Calculated properties

| crystal | space group | case | method | remark | result |
|---|---|---|---|---|---|
| Mg3AlSb3 | Pnma | - | r²SCAN with spin–orbit coupling | - | spin-splitting energy ΔE (VB) 0.00 meV; linear-in-k valence-band spin-splitting parameter 0.00 eV Å; spin-orbit-induced spin splitting in the conduction band 0.00 meV; spin-splitting coefficient α for conduction electrons 0.00 eV Å |
| Cs3RbAu2As2 | Pm | - | revM11 | - | theoretical direct band gap 5.439 eV |
| Ag2InGaO4 | P-3m1 | - | PBEsol | - | second-order elastic constant C33 376.5 GPa; second-order elastic constant C44 12.78 GPa; Poisson's ratio from the Hill-averaged bulk and shear moduli 0.378 |
| Ca2CrN3 | P-1 | - | r2SCAN | - | Ca root mean square displacement (1D RMSD) at 0 K 0.048 angstrom; Cr root mean square displacement (1D RMSD) at 0 K 0.036 angstrom; N root mean square displacement (1D RMSD) at 0 K 0.059 angstrom |
| Ni3FeSe4 | P-43m | - | r2SCAN | - | formation energy -0.33 eV atom⁻¹ |
| C6H15ClN2O | P2_1 | - | r²SCAN+rVV10 | - | elastic stiffness constant C44 6.6 GPa; elastic stiffness constant C55 5.1 GPa; elastic stiffness constant C66 7.5 GPa; elastic stiffness constant C15 -1.0 GPa; elastic stiffness constant C25 -1.4 GPa; elastic stiffness constant C35 -1.1 GPa |
| SrHg2F8 | I-4 | - | r2SCAN | - | G-modulus 9 GPa; Young's modulus (Y) 25 GPa |
| VPt3 | Pm-3m | +1% uniaxial strain along [111] | HSE06 | without LO-TO splitting | highest phonon wavenumber at q = 0 (without LO–TO splitting) 203 cm⁻¹ |
| (001)-oriented SbTe5 surface | P2/m | - | r²SCAN+rVV10 | - | γ_surf 0.47 J/m2 |
| Zr2Fe2Rh2GaAl | P-4m2 | - | r2SCAN | - | reflectance (λ = 450 nm) 48 %; reflectance (λ = 550 nm) 45 %; reflectance (λ = 633 nm) 43 %; reflectance (λ = 650 nm) 43 % |
| NiPdGa | P4/nmm | - | r2SCAN | - | intraband plasma frequency 5.22 eV; RMS Fermi velocity 5.28 ×10⁵ m/s; figure of merit ρ0λ 10.0 ×10⁻¹⁶ Ω m²; smallest principal plasma frequency 4.97 eV; maximum plasma energy ħω_p 5.35 eV; best-axis ρλ 9.69 ×10⁻¹⁶ Ω m² |
| LiScAs2O7 | C2 | - | r2SCAN | - | formation energy -2.13 eV atom⁻¹ |